First-principles data

| formula | symmetry | method | result |
|---|---|---|---|
| Pu(SeO3)2 | P21/c, No. 14 | DFT-r2SCAN | stiffness matrix element C11 140 GPa; stiffness matrix element C12 35.3 GPa; stiffness matrix element C13 23.8 GPa; stiffness matrix element C22 96.6 GPa; stiffness matrix element C23 32.7 GPa; stiffness matrix element C33 46.6 GPa |
| Na2Fe3Cl8 | R-3, No. 148 | r2SCAN+U | stiffness matrix element C15 0.0 GPa |
| BiVSbO6 | C2/c, No. 15 | r2SCAN+U | stiffness matrix element C11 277 GPa; stiffness matrix element C12 142 GPa; stiffness matrix element C13 101 GPa; stiffness matrix element C22 263 GPa; stiffness matrix element C23 94.6 GPa; stiffness matrix element C33 170 GPa |
| RuRh2Pt6 | C2/m, No. 12 | DFT-r2SCAN | stiffness matrix element C11 388 GPa; stiffness matrix element C12 207 GPa; stiffness matrix element C13 181 GPa; stiffness matrix element C22 367 GPa; stiffness matrix element C23 203 GPa; stiffness matrix element C33 394 GPa |
| ordered Ta0.5Nb0.5 | P21/m, No. 11 | DFT-r2SCAN | stiffness matrix element C44 45.5 GPa; stiffness matrix element C55 55.0 GPa; stiffness matrix element C66 51.4 GPa; stiffness matrix element C15 -0.4 GPa; stiffness matrix element C25 5.6 GPa; stiffness matrix element C35 -6.4 GPa |
| Ca6Zn5Al | Cmmm | DFT-r2SCAN | stiffness matrix element C44 35.1 GPa; stiffness matrix element C55 38.5 GPa; stiffness matrix element C66 13.8 GPa |
| Cs2Hg3I8 | Cm | r2SCAN+rVV10 | stiffness matrix element C46 -2.5 GPa |
| CaYRhPd | P4mm, No. 99 | DFT-r2SCAN | stiffness matrix element C11 131 GPa; stiffness matrix element C12 50.1 GPa; stiffness matrix element C13 59.1 GPa; stiffness matrix element C33 108 GPa; stiffness matrix element C44 30.8 GPa; stiffness matrix element C66 30.0 GPa |